r2SCAN+rVV10 gives amorphous Al29.9Ti8.4O61.7 (remark: a learned potential made the glass) a mass density of 3.347 g/cm^3, an E-modulus of 145.814 GPa, an average cation coordination number of 4.848, a mean bond length of 1.844 angstrom and an E_form of -3.229 eV atom⁻¹.

a learned potential gives amorphous AsSeS (atomic ratio As:Se:S = 20:47.2:32.8) a mass density of 3.485 g/cm^3, an atomic number density ρ_0 of 33.430 atoms/nm³ and an average coordination number of 2.203.

r2SCAN+rVV10 predicts that As4S3 in R3m has a ρ of 3.63 g/cm^3, an energy above the convex hull of competing phases of 15 meV atom⁻¹ and a cohesive energy (E_coh) of 3.19 eV atom⁻¹. As measured, As4S3 (dimorphite II, Pnma) has a density of 3.6 g/cm³.

r2SCAN+rVV10 predicts that NiGeTe2 in P4/nmm has a ρ of 6.390 g/cm^3, an average nearest-neighbor distance of 2.448 angstrom, a unit-cell parameter a of 5.108 angstrom, a unit-cell edge length c of 7.701 angstrom and an average Te-site bond length (4 nearest neighbors) of 2.704 angstrom.

r²SCAN predicts that the barium aluminum germanide Ba2AlGe2 in Ibam has a ρ of 4.61 g/cm^3, an energy above the convex hull of competing phases of 37 meV atom⁻¹, a cohesive energy (E_coh) of 3.68 eV atom⁻¹ and a DOS at the Fermi level of 0.52 per eV per atom.

r²SCAN gives Mn4AgC2As in P-6m2 a ρ of 7.459 g/cm^3, an average nearest-neighbor distance of 2.171 angstrom, a unit-cell parameter a of 2.977 angstrom, a unit-cell edge length c of 12.38 angstrom and an average Ag-site bond length (12 nearest neighbors) of 2.909 angstrom.

r2SCAN+rVV10 gives the tin vanadium telluride SnVTe4 in C2/m a ρ of 6.42 g/cm^3.

r2SCAN+rVV10 predicts that Ce3SbTe2 in Immm has a ρ of 6.65 g/cm^3, an energy above the convex hull of competing phases of -6 meV atom⁻¹, a cohesive energy (E_coh) of 5.08 eV atom⁻¹ and a DOS at the Fermi level of 0.81 per eV per atom.